Computed values

1. As (space group Cmce): r2SCAN+rVV10 root-mean-square displacement of As along one axis at 0 K 0.045 Å
2. Zn3BeSe4 (space group I-42m): r2SCAN meta-GGA root-mean-square displacement of Zn along one axis at 0 K 0.047 Å, root-mean-square displacement of Be along one axis at 0 K 0.070 Å, root-mean-square displacement of Se along one axis at 0 K 0.041 Å
3. TbPO4 (space group I41/amd): r2SCAN meta-GGA root-mean-square displacement of Tb along one axis at 0 K 0.029 Å, root-mean-square displacement of P along one axis at 0 K 0.037 Å, root-mean-square displacement of O along one axis at 0 K 0.055 Å
4. Zr₈C₅N₃ (space group R3̄m): r2SCAN meta-GGA root-mean-square displacement of Zr along one axis at 0 K 0.031 Å, root-mean-square displacement of C along one axis at 0 K 0.052 Å, root-mean-square displacement of N along one axis at 0 K 0.053 Å
5. B2 TiRu (space group Pm3̄m): r2SCAN meta-GGA root-mean-square displacement of Ti along one axis at 0 K 0.039 Å, root-mean-square displacement of Ru along one axis at 0 K 0.031 Å
6. Zr5AgSn3 (space group P63/mcm): r2SCAN meta-GGA root-mean-square displacement of Zr along one axis at 0 K 0.039 Å, root-mean-square displacement of Ag along one axis at 0 K 0.047 Å, root-mean-square displacement of Sn along one axis at 0 K 0.036 Å
7. Bi2Ta3S6 (space group P63/mcm): r2SCAN meta-GGA root-mean-square displacement of Bi along one axis at 0 K 0.038 Å, root-mean-square displacement of Ta along one axis at 0 K 0.029 Å, root-mean-square displacement of S along one axis at 0 K 0.044 Å
8. CaUO4 (space group R-3m): r2SCAN meta-GGA root-mean-square displacement of Ca along one axis at 0 K 0.046 Å, root-mean-square displacement of U along one axis at 0 K 0.025 Å, root-mean-square displacement of O along one axis at 0 K 0.055 Å